Computed values

- InGaAs (81.25% In)/InAlAs (93.75% In) heterostructure, strained to InP (001): HSE06+SOC electron barrier from In₀.₈₁₂₅Ga₀.₁₈₇₅As into In₀.₉₃₇₅Al₀.₀₆₂₅As 0.041 eV, hole barrier from In₀.₈₁₂₅Ga₀.₁₈₇₅As into In₀.₉₃₇₅Al₀.₀₆₂₅As 0.003 eV, theoretical energy gap of In₀.₈₁₂₅Ga₀.₁₈₇₅As 0.421 eV, theoretical energy gap of In₀.₉₃₇₅Al₀.₀₆₂₅As 0.465 eV
- zinc-blende GaSb (space group F-43m, No. 216), defect pair of an antimony monovacancy and a tellurium-on-antimony substitution: DFT-HSE06 (remark: Te_Sb–v_Sb can rearrange into a lower defect) metastable (−/2−) level relative to the valence band maximum 0.52 eV, metastable (−/2−) level's depth below the conduction band minimum 0.23 eV
- cesium ytterbium cobalt oxide (CsYbCoO₃) (space group Cmcm, No. 63): r²SCAN+U nearest-neighbour Co–O distance 1.93 Å, nearest-neighbour Yb–O distance 2.26 Å, nearest-neighbour Cs–O distance 3.15 Å
- CdGaAsO (space group P-1): r²SCAN+rVV10 theoretical band gap Eg 0.23 eV